{"compound": "ZnAlAsSe", "space_group": "R3m, no. 160", "method": "r2SCAN", "conventional cell volume (hexagonal axes) [Å³]": 273.0, "number of formula units Z": 3}
{"compound": "Sr", "space_group": "Im-3m, no. 229", "method": "PBE", "unit cell volume [Å³]": 107.6, "number of atoms in the cell": 2}
{"compound": "TiSnO4", "space_group": "P-421m, no. 113", "method": "r2SCAN+U", "cell volume (12 atoms) [Å³]": 135.4}
{"compound": "KPO3", "space_group": "R3m, no. 160", "method": "PBEsol", "cell volume (hexagonal axes) [Å³]": 256.3, "number of atoms in the cell": 15}
{"compound": "GeBi2Se2Te2", "space_group": "Imm2, no. 44", "method": "PBEsol", "unit cell volume [Å³]": 424.7, "number of atoms in the cell": 14}
{"compound": "RhSn4", "space_group": "I41/acd", "method": "PBEsol", "volume of the conventional unit cell [Å³]": 911.0, "number of atoms in the cell": 40}
{"compound": "Nb3MoO8", "space_group": "Cm, no. 8", "method": "r2SCAN+U+rVV10", "volume of the conventional unit cell [Å³]": 330.7, "number of atoms in the cell": 24, "volume per atom [Å³]": 13.78}
{"compound": "Cd4S3Se", "space_group": "Pm", "method": "PBE", "unit cell volume [Å³]": 217.2, "number of formula units Z": 1, "volume per atom [Å³]": 27.16}
{"compound": "LaCoAl5", "space_group": "P4/mmm, no. 123", "method": "PBEsol", "conventional cell volume (Z = 1) [Å³]": 127.1, "volume per atom [Å³]": 18.15}
{"compound": "Ca2Ir4ZnGe3", "space_group": "P-4m2", "method": "PBEsol", "unit cell volume [Å³]": 176.1, "number of atoms in the cell": 10}
{"compound": "ordered In0.5Ga0.5Sb", "space_group": "Cmmm, no. 65", "method": "PBEsol", "volume of the conventional unit cell (16 atoms) [Å³]": 389.2, "volume per atom [Å³]": 24.33}
{"compound": "TeSe", "space_group": "P4/mmm, no. 123", "method": "PET-OMAD-S (machine-learned potential)", "cell volume V (2 atoms) [Å³]": 52.48}
{"compound": "W2IrRh", "space_group": "Pmm2, no. 25", "method": "r2SCAN", "unit cell volume (4 atoms) [Å³]": 59.01}
{"compound": "HgSnSTe", "space_group": "P2/m, no. 10", "method": "PET-OMAD-S (machine-learned potential)", "cell volume [Å³]": 200.7, "number of formula units Z": 2, "volume per atom [Å³]": 25.09}
{"compound": "Ba3P3O10Cl", "space_group": "Pca21, no. 29", "method": "PBE", "unit cell volume (Z = 4) [Å³]": 1178}
{"compound": "Pt2Ge", "space_group": "P63/mmc", "method": "PBE", "cell volume (6 atoms) [Å³]": 95.98}
{"compound": "Ta2NbAsP2", "space_group": "Amm2, no. 38", "method": "r2SCAN+D3(BJ)", "unit-cell volume (Z = 2) [Å³]": 193.7}
{"compound": "HfZrCS", "space_group": "P63mc, no. 186", "method": "r2SCAN", "unit cell volume [Å³]": 121.4, "number of formula units Z": 2}
{"compound": "CoNiB2", "space_group": "P4/mmm", "method": "PBE", "volume of the conventional unit cell [Å³]": 31.36, "number of formula units Z": 1, "volume per atom [Å³]": 7.841}
{"compound": "body-centered cubic Mo", "method": "LAK", "unit-cell volume [Å³]": 32.65, "number of atoms in the cell": 2}
{"compound": "CdPbF6", "space_group": "R-3, no. 148", "method": "r2SCAN", "unit cell volume (hexagonal axes) [Å³]": 374.4, "number of formula units Z": 3}
{"compound": "LaNiC2", "space_group": "Amm2", "method": "LAK", "conventional cell volume (Z = 2) [Å³]": 115.7, "volume per atom [Å³]": 14.46}
{"compound": "Ti6AuAs2", "space_group": "P-62m, no. 189", "method": "SCAN+rVV10", "unit-cell volume [Å³]": 147.0, "number of formula units Z": 1}
{"compound": "BaSrAuAs", "space_group": "F-43m, no. 216", "method": "PBEsol", "conventional cell volume (16 atoms) [Å³]": 455.2}